Simulation summary

When trigonal BaSr₂Sn₃O₉ (P-3m1) is calculated with DFT-PBE, the conventional cell volume is 211.4 Å³, the number of formula units Z is 1 and the volume per atom is 14.09 Å³.
When rhombohedral MgCd₂Zn₂Te₅ (R3m) is calculated with DFT-r2SCAN, the conventional cell volume (hexagonal axes, 30 atoms) is 967.4 Å³ and the volume per atom is 32.25 Å³.